Computed values

CuLa2Si (No. 38) / r2SCAN meta-GGA / colour CIELAB (L*) 78 / colour CIELAB (a*) -2 / colour CIELAB (b*) 4 / colour CIELAB (C*) 4
Ge2LaNiPd (No. 119) / r2SCAN meta-GGA / colour CIELAB (L*) 72 / colour CIELAB (a*) -3 / colour CIELAB (b*) 1 / colour CIELAB (C*) 3
Ca2Cu15Ga2 (R-3m) / r2SCAN meta-GGA / colour CIELAB (L*) 86 / colour CIELAB (a*) 1 / colour CIELAB (b*) 4 / colour CIELAB (C*) 4
Ge2MgPt4 (No. 136) / r2SCAN meta-GGA / colour CIELAB (L*) 79 / colour CIELAB (a*) -3 / colour CIELAB (b*) 3 / colour CIELAB (C*) 4
Ce2N6NbW (No. 14) / r2SCAN meta-GGA / colour CIELAB (L*) 71 / colour CIELAB (a*) -1 / colour CIELAB (b*) 6 / colour CIELAB (C*) 6
IrMnNi4 (No. 65) / r2SCAN meta-GGA / colour CIELAB (L*) 85 / colour CIELAB (a*) 0.00 / colour CIELAB (b*) 2 / colour CIELAB (C*) 2
HfMoTa (No. 38) / r2SCAN meta-GGA / colour CIELAB (L*) 82 / colour CIELAB (a*) -1 / colour CIELAB (b*) 1 / colour CIELAB (C*) 2
Ce6Mg23As (Fm-3m) / r2SCAN meta-GGA / colour CIELAB (L*) 81 / colour CIELAB (a*) 2 / colour CIELAB (b*) -1 / colour CIELAB (C*) 2
C2CoHo (No. 38) / r2SCAN meta-GGA / colour CIELAB (L*) 65 / colour CIELAB (a*) 5 / colour CIELAB (b*) -6 / colour CIELAB (C*) 7
Al6CuGa2 (No. 71) / r2SCAN meta-GGA / colour CIELAB (L*) 86 / colour CIELAB (a*) -5 / colour CIELAB (b*) -7 / colour CIELAB (C*) 9
NiZn2Zr6 (No. 189) / r2SCAN meta-GGA / colour CIELAB (L*) 81 / colour CIELAB (a*) -1 / colour CIELAB (b*) 0.00 / colour CIELAB (C*) 1
Au4YZr (No. 123) / r2SCAN meta-GGA / colour CIELAB (L*) 76 / colour CIELAB (a*) 1 / colour CIELAB (b*) 1 / colour CIELAB (C*) 2